monoclinic MgCo4O8 (C2/m, #12) was studied in r2SCAN+U, where its hole effective mass m_h* at 13° from the (100) normal equals 1.7 mₑ, its m_h* (13° from c) equals 3.4 mₑ and its b-axis hole effective mass equals 5.0 mₑ. Within DFT (LDA), VNb5N3 (Cm) is found to have a density of states within about 0.2 eV of the Fermi energy of 0.455 states/eV per atom. A thin (001)-oriented layer of TiIn (film thickness ca. 10 Å, Miller–Bravais indices {10-10} in the underlying hexagonal lattice) was studied in SOGGA, where its calculated bandgap energy equals 0.00 eV. Within r2SCAN+rVV10, Y6PdBr10 (P-1) is found to have a shear modulus G of 14.3 GPa, a Young's modulus of elasticity of 35.3 GPa, a Poisson's ratio σ of 0.24, a crystal density of 4.57 g/cm³, a bulk modulus (K) of 21.6 GPa and a universal anisotropy index A^U of 1.1. tetragonal LaTa2Ir2 (I4/mmm, #139) was studied in DFT-PBEsol, where its wavenumber of the lowest-lying optical phonon at the Brillouin zone centre (negative if imaginary) equals 99.22 1/cm, its e-ph resistivity at room temperature (I ∥ ab) equals 13.41 μΩ-cm, its phonon-induced electrical resistivity in the c direction at room temperature equals 25.85 μΩ-cm, its electron-phonon interaction constant lambda equals 0.300 and its electron MFP at room temperature equals 8.475 nm. CaMgAg2Al2 (P-3m1) was studied in DFT-r2SCAN, where its unscreened Drude plasma energy equals 5.92 eV, its minimum unscreened plasma energy over polarizations equals 3.86 eV, its lowest plasmon energy ħω_pl equals 11.32 eV, its negative of the ratio of the real to the imaginary part of the permittivity at 633 nm equals 0.54, its solar absorptance α_s (opaque) equals 33 % and its daylight transmittance of a 10 nm film equals 26 %. Within r2SCAN with HSE06 band edges, As_In in monoclinic Li4InAsO6 (C2, #5) (in the growth environment that most promotes this defect) (remark: further charges may be stable) is found to have a defect formation energy at mid-gap of 1.37 eV. Within r2SCAN+rVV10, orthorhombic Sn3Se2S (Immm, #71) is found to have an electronic DOS at the Fermi energy of 0.012 per eV per atom.